First-principles data

- Y₄ZnTe₃ (#65): PBEsol+SOC λep 0.22, relative contribution of the three lowest phonon branches to λ 25 %, SC transition temperature (Tc) 0.00 K, anisotropic superconducting transition temperature 0.00 K, renormalized Sommerfeld coefficient γ0(1 + λep) 8.6 mJ/(K² mol of formula units), N(EF) for both spins 0.38 per eV per atom
- Tb₄Rh₇Sb₆ (#229): r2SCAN meta-GGA λep 0.46, relative contribution of the three lowest phonon branches to λ 6 %, SC transition temperature with 4f magnetism ignored 0.64 K, superconducting transition temperature from an anisotropic calculation without 4f moments 0.74 K, critical temperature Tc from McMillan's formula with 4f magnetism ignored 0.72 K, Tc (Allen-Dynes, no 4f moments) 0.73 K
- Fe3Ga2 (R-3m): DFT (PBEsol) λep (minority spin) 0.71, minority-spin transport electron-phonon coupling constant 0.73
- MgRuSn₄ (#140): r2SCAN meta-GGA λep 0.26, relative contribution of the three lowest phonon branches to λ 14 %, SC transition temperature (Tc) 0.00 K, anisotropic superconducting transition temperature 0.00 K, renormalized Sommerfeld coefficient γ0(1 + λep) 4.4 mJ/(K² mol of formula units), N(EF) for both spins 0.25 per eV per atom
- L12 MgPt₃: r2SCAN meta-GGA λep 0.51, relative contribution of the three lowest phonon branches to λ 36 %, SC transition temperature (Tc) 1.1 K, anisotropic superconducting transition temperature 1.3 K, McMillan superconducting critical temperature 1.2 K, Tc^AD 1.2 K
- NiCu₂Zn (#123): r2SCAN meta-GGA λep 0.12, relative contribution of the three lowest phonon branches to λ 38 %, SC transition temperature (Tc) 0.00 K, anisotropic superconducting transition temperature 0.00 K, renormalized Sommerfeld coefficient γ0(1 + λep) 2.5 mJ/(K² mol of formula units), N(EF) for both spins 0.24 per eV per atom
- Pd₅SnSi (#123): PBEsol+SOC λep 0.12, relative contribution of the three lowest phonon branches to λ 35 %, SC transition temperature (Tc) 0.00 K, anisotropic superconducting transition temperature 0.00 K, renormalized Sommerfeld coefficient γ0(1 + λep) 2.6 mJ/(K² mol of formula units), N(EF) for both spins 0.14 per eV per atom
- A15 W3Si (Pm-3n): r2SCAN meta-GGA λep 0.46, relative contribution of the three lowest phonon branches to λ 11 %, SC transition temperature (Tc) 0.90 K, anisotropic superconducting transition temperature 0.94 K, McMillan superconducting critical temperature 1.0 K, Tc^AD 1.0 K [lab value: superconducting temperature 1.2 K (A15)]